DFT results

With DFT (r2SCAN), we obtain for Ga4PdRh2La (R-3m, #166) a states at the Fermi level per eV per atom of its element (La 5d) of 0.55, a states at the Fermi level per eV per atom of its element (La 4f) of 0.14, a states at the Fermi level per eV per atom of its element (Rh 4d) of 0.55, a states at the Fermi level per eV per atom of its element (Pd 4d) of 0.21, a states at the Fermi level per eV per atom of its element (Ga 4s) of 0.044 and a states at the Fermi level per eV per atom of its element (Ga 4p) of 0.28.

With DFT (r2SCAN), we obtain for the (100) surface of Ca3Au3In (Pnma) (ending in Au over In) a surface energy of 0.92 J/m2.

Calculations on Ti2ScS4 (C2/m, #12) with DFT (r2SCAN) yield a quadrupole coupling size (Ti) of 17.1 MHz and a highest NQR line (Ti) of 3.67 MHz.

Calculations on Pd7Ti (I4/mmm, #139) ((100) in-plane biaxial strain of +2.4%) with PET-OMAD-S (machine-learned potential) yield an energy relative to the unstrained cell of 9.267 meV/atom and a mean in-plane stress, positive in tension of 4.083 GPa.

With r²SCAN+D3(BJ), we obtain for C12H12O4 (C2/m, #12) (remark: without LO-TO splitting) a top optical phonon of 3165 cm-1.

With DFT (r2SCAN), we obtain for the (110) surface of Nb4CrSi3 (I4/mcm) (ending in Cr2Si2 over 2 Nb and, on the other side, ending in 2 Nb over Si) a mean surface energy of 2.44 J/m² and a mean tensile surface stress averaged over directions of 1.8 N/m.

Calculations on ZnHfSc2N (P4/mmm, #123) with DFT (r2SCAN) yield a width of hyperbolic range of 0.05 eV and a mean interband ε2 from 800 to 2500 nm of 9.8.

With HSE06 + spin-orbit coupling, we obtain for n-type conduction in Ca5SrSe6 (C2/m, #12) a Seebeck coefficient at 300 K (doping 1e+18 per cm³) of -489 μV/K, a Seebeck coefficient at 300 K (doping 1e+19 per cm³) of -294 μV/K, a Seebeck coefficient at 300 K (doping 1e+20 per cm³) of -120 μV/K and a Seebeck coefficient at 300 K (doping 1e+21 per cm³) of -28 μV/K.

With r²SCAN+U, we obtain for pseudobrookite TiFe2O5 a net moment of 0.00 μB/atom.

With hybrid DFT (HSE06), we obtain for Si5CGe4 (I-4m2) a volume of 18.7 Å³/atom.

Calculations on Cs3(P2O2F10)(PF6) (P-1) with hybrid DFT (HSE06) yield a calculated least direct gap of 6.62 eV.

Calculations on Sn2Cr3V3 (R32, #155) (superlattice period 1 + 1) with rVV10 (remark: doubtful: it includes the strain energy of another functional's geometry) yield an energy of formation of 0.11 eV/atom.

Calculations on YCu6O8 (Fm-3m) with DFT (r2SCAN) yield a colour CIELAB (L*) of 52, a colour CIELAB (a*) of 5, a colour CIELAB (b*) of 2 and a colour CIELAB (C*) of 5.

Calculations on Zr3SrBaO8 (Cm, #8) with DFT (r2SCAN) yield an energy of formation of -3.55 eV/atom.

With DFT (r2SCAN), we obtain for GaRh5Nb4 (Pmmm, #47) a field gradient Vzz (Ga) of 6.24 ×10²¹ V/m², a field gradient's asymmetry (Ga) of 0.44, a quadrupole coupling size (Ga) of 25.8 MHz and a highest NQR line (Ga) of 13.3 MHz.

With DFT (r2SCAN), we obtain for petedunnite (CaZnSi2O6) (C2/c) an elastic constant (C44) of 73.5 GPa, an elastic constant (C55) of 51.2 GPa, an elastic constant (C66) of 56.9 GPa, an elastic constant (C15) of 24.7 GPa, an elastic constant (C25) of 16.5 GPa and an elastic constant (C35) of 21.3 GPa.